Calculations on TiNi₆In in P4/mmm with DFT-r2SCAN yield a bandwidth of hyperbolic dispersion of 0.00 eV and an interband ε2 averaged over 800–2500 nm of 54.
With r²SCAN+rVV10, we obtain for MnH₂C₆O₄S in C2/c a stiffness coefficient c44 of 11.6 GPa, a stiffness coefficient c55 of 24.9 GPa, a stiffness coefficient c66 of 3.2 GPa, a stiffness coefficient c15 of -9.9 GPa, a stiffness coefficient c25 of -4.9 GPa and a stiffness coefficient c35 of -12.5 GPa.
Calculations on CuMgZnF₆ in P4₂nm with r²SCAN+U yield an E_form of -2.76 eV/atom.
Calculations on La₃Au₄Ge₄ in C2/m with DFT-r2SCAN yield an interband ε2 averaged over 800–2500 nm of 29.
Calculations on Ca₂NiSbO₆ in Fm3̄m with DFT-HSE06 yield a K0 of 178 GPa.
With DFT-r2SCAN, we obtain for Sr₂Cu₆Al₃ in R3̄c a density of states at the Fermi level of 0.33 per eV per atom.
With r²SCAN+rVV10, we obtain for SrSbS₃ in C2/m an atomic volume of 26.9 Å³ per atom.
Calculations on 4H-barium rhodate in P6₃/mmc with DFT-r2SCAN yield a computed energy band gap of 0.00 eV.
With DFT-r2SCAN, we obtain for SrRh₂(P₂O₇)₂ in P1̄ (T = 600 K) a lattice contribution to the thermal conductivity of 1.8 W/m·K, an isotopically pure lattice thermal conductivity of 1.8 W/m·K, a phonon thermal conductivity for a grain size of 100 nm of 1.7 W/m·K, a lattice component of thermal diffusivity of 0.62 mm²/s, an isochoric heat capacity Cv of 2.96 MJ/(m³ K) and an anharmonic phonon linewidth as a percentage of phonon frequency (weighted by heat capacity) of 4.9.
With DFT-r2SCAN, we obtain for YCo₄Al₈ in I4/mmm a plasma energy ħω_p of 3.25 eV, an rms Fermi velocity ⟨v_F²⟩^(1/2) of 4.15 ×10⁵ m/s, a figure of merit ρ0λ of 23.8 ×10⁻¹⁶ Ω m², a plasma frequency along the direction where it is lowest of 2.61 eV, a maximum plasma frequency of 3.52 eV and a ρλ product along the best axis of 20.6 ×10⁻¹⁶ Ω m².
With HISS, we obtain for TaMo₅ in Cmmm a lowest ω_opt(Γ) (< 0 if imaginary) of 169.5 1/cm.
With DFT (LDA), we obtain for Zr₂NbPtS₈ in Imm2 an electronic DOS in a window of about ±0.4 eV centered on the Fermi energy of 0.435 states/eV per atom.
Calculations on Nd3Co13B2 in P6/mmm with DFT-r2SCAN yield a magnetic moment at the boron sites with 4f moments omitted of -0.08 μ_B.
Calculations on Tl₄Pt₂S₂TeSe in Cm (using the Cs₄Pt₂S₂TeSe cell parameters) with PET-OMAD-S (machine-learned potential) yield a lowest ω_opt(Γ) (< 0 if imaginary) of 15.49 1/cm.
With DFT-r2SCAN, we obtain for Ge₃Sb₄O₁₂ in I4̄3d a Fröhlich coupling constant α for electrons of 3.73, an electron polaron binding energy Ep of 230 meV, a conduction-band polaron mass of 3.8 m_e, an αh of 4.70 and an E_bind of the hole polaron of 294 meV.
With r²SCAN+rVV10, we obtain for La₆SnSb₅ in C2/m a D(EF) with spin-orbit interaction of 0.44 per eV per atom.